Compound; Space group; System; Theory; Remark; Result
Hg2Mn3O8; C2/m; temperature: 300 K; r2SCAN+U; -; "lattice thermal conductivity 5.4 W/(m K); isotopically pure lattice thermal conductivity 5.4 W/(m K); lattice thermal conductivity in 100 nm grains 3.8 W/(m K); lattice thermal diffusivity 2.0 mm²/s; isochoric heat capacity 2.66 MJ/(m³ K); heat capacity weighted anharmonic linewidth percent of frequency 1.5"
TaN(100) (Fm-3m) on Bi2Te3(0001) (R-3m); -; -; r2SCAN+rVV10; -; shortest distance across 2.99 Å
Li6Np2O7; P-1; -; r2SCAN meta-GGA; -; "nearest neighbours (Li–O) 1.88 Å; nearest neighbours (Np–O) 2.15 Å"
HfRuRhGa; F-43m; +4.5% biaxial strain in the (001) plane; HSEsol; -; lowest optical phonon at the zone centre (negative if imaginary) 147.9 cm⁻¹
ScGa15Te8Se32; I-4; -; HSEsol; -; calculated band gap 2.19 eV
La2Pd4InAl; P-3m1; -; r2SCAN meta-GGA; -; energy of formation -0.86 eV per atom
CsRb2Ag3P2; R-3m; -; DFT-LDA; -; energy of formation -0.36 eV per atom
tricobalt tellurate; R3; -; r2SCAN+U; -; "electron density of states mass 0.41 m_e; effective density of conduction states at 300 K 6.5e+18 per cm³; distance to the next conduction band of its spin 0.79 eV; hole mass 4.5 m_e; hole density of states mass 9.5 m_e; effective density of valence states at 300 K 7.3e+20 per cm³"
NaLaSe4; P4/nbm; (001) surface; r2SCAN+rVV10; -; surface ionization energy 2.88 eV
Y2CmN3; P-3m1; -; r2SCAN meta-GGA; -; "resistivity times mean free path along worst axis 210 ×10⁻¹⁶ Ω m²; spin polarisation of current 100 %"
CoSnTeO6; P-31c; -; r2SCAN+U; -; "mean phonon frequency (Co) 168 cm-1; mean phonon frequency (Sn) 210 cm-1; mean phonon frequency (Te) 258 cm-1; mean phonon frequency (O) 476 cm-1"
TiMoS3Se; P3m1; +2.25% uniaxial strain along [11-20]; GFN1-xTB (tight binding); doubtful: it relaxed to a cell whose proportions differ from the given one's by over 8%; volume 18.3 Å³ per atom